First-principles data

According to r²SCAN, Ta5W3 (space group Im-3m) has a unit cell volume of 273.4 Å³ and a number of atoms in the cell of 16.